Computed values

r²SCAN+rVV10 gives P63/mmc RhTe(10-10) on Fd-3m Si(100) a shortest distance across of 2.35 Å. r²SCAN+rVV10 gives RuAl (110) [Pm$\bar{3}$m]/Pr$_{2}$O$_{3}$ (0001) [P$\bar{3}$m1] a shortest distance across of 1.88 Å and an interface dipole of 1.64 eV. r²SCAN+rVV10 predicts that P6/mmm YSi2(11-20) on R-3m SmSI(0001) has a shortest distance across of 3.41 Å and an interface dipole of 0.00 eV. r²SCAN+rVV10 gives ZrC (100) [Fm$\bar{3}$m]/PrOCl (001) [P4/nmm] a shortest distance across of 3.01 Å and an interface dipole of 0.32 eV. r²SCAN+rVV10 gives Pb$_{2}$ZrTiO$_{6}$ (100) [I4mm] [perovskite (110)]/CsPbF$_{3}$ (110) [Pm$\bar{3}$m] a shortest distance across of 2.09 Å. r²SCAN+rVV10 predicts that BaAg$_{2}$ (121) [Imma]/PbSe (100) [Fm$\bar{3}$m] has a shortest distance across of 2.85 Å. r²SCAN+rVV10 gives YGe (001) [Cmcm]/LaTaO$_{4}$ (100) [P2$_{1}$/c] a shortest distance across of 2.25 Å and an interface dipole of 0.744 eV. r²SCAN+rVV10 gives NbB (010) [Cmcm]/AlAs (110) [F$\bar{4}$3m] a shortest distance across of 2.56 Å and an interface dipole of -0.48 eV. r²SCAN+rVV10 gives Im-3m W(100) on I23 Bi12GeO20(100) a shortest distance across of 1.82 Å. r²SCAN+rVV10 gives Pbcn W2C(010) on F-43m GaN(110) a shortest distance across of 2.05 Å and an interface dipole of 0.20 eV. r²SCAN+rVV10 predicts that Dy (10$\bar{1}$0) [P6$_{3}$/mmc]/CaS (100) [Fm$\bar{3}$m] has a shortest distance across of 2.76 Å and an interface dipole of 1.30 eV. r²SCAN+rVV10 predicts that ZnAl$_{2}$Se$_{4}$ (100) [I$\bar{4}$]/Cu$_{2}$ZnSnS$_{4}$ (100) [I$\bar{4}$], coincidence cell 2 has a shortest distance across of 2.18 Å.